Simulation summary

At the SevenNet-0 (machine-learned potential) level, Ba2ScBiO6 (R-3) shows a volume of 15.3 Å³/atom.

According to r²SCAN+rVV10, CuPI₅ (P1) has a volume of 36.3 Å³/atom.

At the r²SCAN+rVV10 level, C₂HO₂Br₃ (C2/c) shows an electron density of states mass of 4.5 m_e, an effective density of conduction states at 300 K of 2.4e+20 per cm³, a distance to the next conduction band of 0.00 eV, a hole mass of 8.2 m_e, a hole density of states mass of 13 m_e and an effective density of valence states at 300 K of 1.2e+21 per cm³.

According to r²SCAN+rVV10, Rb3K2NaI6 (C2/m) has a mean Bader basin volume (Rb) of 30.3 Å³, a mean Bader basin volume (K) of 22.7 Å³, a mean Bader basin volume (Na) of 11.2 Å³ and a mean Bader basin volume (I) of 62.5 Å³.

At the r2SCAN meta-GGA level, KCuSe (P63/mmc) shows an isochoric specific heat at 298 K of 0.398 J/(g K).

According to r²SCAN+U, Mg₃Co₃(AsO₄)₄ (P2₁/c) has a volume of 12.1 Å³/atom.

According to HSE06 hybrid DFT, MnFeAl₂ (P4/mmm) (+1% (100) biaxial strain) has a volume of 13.7 Å³/atom.

At the r2SCAN meta-GGA level, AmTa₄O₁₁ (P6₃22) shows a states at the Fermi level per eV per atom of its element (Am 6d) of 0.043, a states at the Fermi level per eV per atom of its element (Am 5f) of 3.16, a states at the Fermi level per eV per atom of its element (Ta 5d) of 0.52 and a states at the Fermi level per eV per atom of its element (O 2p) of 0.035.

According to r²SCAN+rVV10, amorphous silicon-boron-carbon (34 at.% Si, 44 at.% B and 22 at.% C, mass density 2.098 g cm⁻³) (remark: a learned potential made the glass; the alloy has partly unmixed; this method failed its lab check; its conductivities tend to be low) has a Allen-Feldman thermal conductivity (600 K) of 1.04 W/(m K).

According to r2SCAN meta-GGA, Ba₂CrH₇ (C2/c) has a net magnetic moment of 0.00 μB/atom.

According to r²SCAN+U, NiIn₂O₅ (P1̄) has a density of 6.40 g/cm³, an energy above competing phases of 121 meV/atom and a states at Fermi level of 0.29 per eV per atom.

At the r2SCAN meta-GGA level, the (131) surface of Nb3WIr2Pt6 (C2) shows a surface energy of 2.35 J/m2.

According to HSE06+SOC, holes in β-TeO₂ has a Seebeck coefficient at 300 K (doping 1e+18 per cm³) of 504 μV/K, a Seebeck coefficient at 300 K (doping 1e+19 per cm³) of 308 μV/K, a Seebeck coefficient at 300 K (doping 1e+20 per cm³) of 132 μV/K and a Seebeck coefficient at 300 K (doping 1e+21 per cm³) of 33 μV/K.

According to PET-OMAD-S (machine-learned potential), YAu₄Mg₂ (I4/mmm) has a bulk modulus of 98 GPa.

At the r2SCAN meta-GGA level, Sn₆TeSe₃S₄ (P1) shows a density of states within about 0.4 eV of the Fermi level of 0.337 states/eV per atom.

According to HISS, Ag₆GaAl (P4/mmm) has a density of states within about 0.4 eV of the Fermi level of 0.241 states/eV per atom.